DFT results

r2SCAN predicts that tetragonal Ti-Co-Ga compound TiCoGa5 in I4/mmm, No. 139 has a conventional cell volume of 422.2 Å³ and a number of atoms in the cell of 28.
HISS gives Ti3Cr2 in R-3m a conventional cell volume (hexagonal axes, Z = 3) of 215.6 Å³.
PBEsol predicts that orthorhombic Ca-W-Rh compound CaW15Rh48 in Fmm2, No. 42 has a conventional cell volume (Z = 4) of 3566 Å³ and a volume per atom of 13.93 Å³.
HSE06 predicts that rhombohedral cesium silver iodide (Cs2AgI) in R3m, No. 160 has a conventional cell volume (hexagonal axes, 12 atoms) of 719.9 Å³.
BEEF-vdW gives trigonal WReS3Te in P3m1, No. 156 a conventional cell volume of 124.2 Å³ and a number of formula units Z of 1.
r2SCAN+rVV10 predicts that Pb2HfO6 in Pbcn has a conventional cell volume (36 atoms) of 469.8 Å³.
HSE06+D3 predicts that rhombohedral Hg2P2Se6 in R-3, No. 148 has a conventional cell volume (hexagonal axes, 30 atoms) of 717.6 Å³.
PBEsol gives hexagonal Hf-Mo-Fe compound HfMoFe4 in P6_3mc, No. 186 (remark: doubtful) a conventional cell volume of 149.4 Å³ and a number of atoms in the cell of 12.
r2SCAN gives tetragonal Ti-Mn-In compound Ti2MnIn in P4/mmm, No. 123 a conventional cell volume of 67.24 Å³, a number of atoms in the cell of 4 and a volume per atom of 16.81 Å³.
r2SCAN gives orthorhombic Ca3GeS in Pnma, No. 62 a conventional cell volume (Z = 4) of 554.9 Å³.
LDA+SOC gives Rb2PdH6 in Fm-3m a conventional cell volume of 565.1 Å³ and a number of atoms in the cell of 36.
LDA gives cubic Na4I3F in Pm-3m, No. 221 a conventional cell volume of 220.6 Å³ and a number of atoms in the cell of 8.
r2SCAN predicts that cubic rubidium silver copper fluoride (RbAg4Cu3F12) in Im-3, No. 204 has a conventional cell volume (Z = 2) of 583.6 Å³ and a volume per atom of 14.59 Å³.
r2SCAN predicts that trigonal BaPtAsO6 in P312, No. 149 has a conventional cell volume (Z = 1) of 130.7 Å³.
PBEsol predicts that hexagonal vanadium nickel arsenide (VNiAs) in P-62m, No. 189 has a conventional cell volume of 113.2 Å³, a number of formula units Z of 3 and a volume per atom of 12.57 Å³.
r2SCAN0 gives orthorhombic cesium yttrium cadmium selenide (CsYCdSe3) in Cmcm, No. 63 a conventional cell volume (Z = 4) of 767.0 Å³ and a volume per atom of 31.96 Å³.
BEEF-vdW predicts that tetragonal cesium barium chloride (CsBaCl3) in P4/mbm, No. 127 has a conventional cell volume of 422.2 Å³ and a number of atoms in the cell of 10.
r2SCAN gives orthorhombic Ca-Mg-Pd compound CaMg2Pd in Cmcm, No. 63 a conventional cell volume of 369.3 Å³ and a number of formula units Z of 4.
PET-OMat-S (machine-learned potential) gives orthorhombic rubidium tin lead arsenide (Rb4SnPbAs4) in I222, No. 23 a conventional cell volume of 783.2 Å³ and a number of formula units Z of 2.
r2SCAN predicts that orthorhombic Tc-Fe-Al compound Tc2FeAl3 in Pmmm, No. 47 has a conventional cell volume of 82.98 Å³, a number of formula units Z of 1 and a volume per atom of 13.83 Å³.
r2SCAN predicts that orthorhombic molybdenum rhodium boride (Mo4RhB4) in Amm2, No. 38 has a conventional cell volume (72 atoms) of 774.0 Å³.
r2SCAN predicts that K2InScS4 in P-3m1 has a conventional cell volume (8 atoms) of 188.0 Å³ and a volume per atom of 23.50 Å³.
PET-OMat-S (machine-learned potential) gives monoclinic strontium tin sulfide (SrSnS2) in P2_1/c, No. 14 a conventional cell volume (16 atoms) of 439.4 Å³.
r2SCAN+rVV10 predicts that tetragonal Cu2IO6 in P4_2/mnm, No. 136 has a conventional cell volume of 186.8 Å³, a number of atoms in the cell of 18 and a volume per atom of 10.38 Å³.